DFT results

* melt-quenched amorphous As33Se30Si37: r²SCAN+rVV10 (remark: a learned potential made the glass; this method failed its lab check; its conductivities tend to be low) thermal conductivity at 300 K from Allen-Feldman theory 0.195 W/(m·K), heat diffusivity at 300 K 0.139 mm²/s
* amorphous Ge45Sb25Te30: r²SCAN+rVV10 (remark: a learned potential made the glass; this method failed its lab check; its conductivities tend to be low) thermal conductivity at 300 K from Allen-Feldman theory 0.165 W/(m·K), heat diffusivity at 300 K 0.125 mm²/s
* melt-quenched amorphous Ge26Se69Si5: r²SCAN+rVV10 (remark: a learned potential made the glass; this method failed its lab check; its conductivities tend to be low) thermal conductivity at 300 K from Allen-Feldman theory 0.141 W/(m·K), heat diffusivity at 300 K 0.113 mm²/s
* melt-quenched amorphous Hf0.6Sr0.35Sc0.05O1.625: r²SCAN+rVV10 (remark: a learned potential made the glass; this method failed its lab check; its conductivities tend to be low) thermal conductivity at 300 K from Allen-Feldman theory 0.695 W/(m·K), heat diffusivity at 300 K 0.306 mm²/s
* melt-quenched amorphous La0.35Sc0.26Ti0.23Zr0.16O1.695: r²SCAN+rVV10 (remark: a learned potential made the glass; this method failed its lab check; its conductivities tend to be low) thermal conductivity at 300 K from Allen-Feldman theory 0.865 W/(m·K), heat diffusivity at 300 K 0.366 mm²/s
* melt-quenched amorphous La0.95Zr0.05O1.525: r²SCAN+rVV10 (remark: a learned potential made the glass; this method failed its lab check; its conductivities tend to be low) thermal conductivity at 300 K from Allen-Feldman theory 0.723 W/(m·K), heat diffusivity at 300 K 0.351 mm²/s
* amorphous Ta74Zr26 oxide: r²SCAN+rVV10 (remark: a learned potential made the glass; this method failed its lab check; its conductivities tend to be low) thermal conductivity at 300 K from Allen-Feldman theory 0.766 W/(m·K), heat diffusivity at 300 K 0.330 mm²/s